* clinopyroxene SrCoGe2O6: r2SCAN+U calculated density 5.10 g/cm3, ΔE vs. competing phases -6 meV atom⁻¹
* Ti3MoSi3Ge [Pm], +3% biaxial strain in the (001) plane, other dimensions held: PET-MAD-S 1.6 (machine-learned potential) E_strain 27.74 meV atom⁻¹, mean in-plane stress σ_∥ (positive = tensile) 9.407 GPa
* niobium oxide diiodide [C2]: optB86b-vdW calculated density 5.57 g/cm3
* SmCo2C2 [I4/mmm]: r²SCAN enthalpy of formation -0.11 eV atom⁻¹